Calculations on NiAuIn intermetallic (space group F-43m) with WC yield an atomic volume of 17.8 Å^3/atom.

Calculations on amorphous germanium-selenium (35 at.% Ge and 65 at.% Se) with r²SCAN (remark: a learned potential made the glass) yield a dielectric constant κ (static) of 8.97.

With r²SCAN, we obtain for S(P) in ordered In0.25Ga0.75P0.25As0.75 (space group P3m1) (1 in every 4 substituted) a calculated HOMO-LUMO energy gap ΔEHL of 0.000 eV and a calculated max. energy gap near EF of 0.205 eV.

Calculations on the sodium gallium hafnium bromide NaGaHfBr6 (space group P-31c) with r2SCAN+rVV10 shifted to the HSE06 gap yield a refractive index for 589 nm light polarised normal to the c axis of 2.15 and a c-axis refractive index at 589 nm of 2.16.